First-principles data

## NaScPb2O6 [R3]
PBEsol results
remark: doubtful
average high-frequency dielectric constant: 6.381
directionally averaged long-wavelength refractive index: 2.526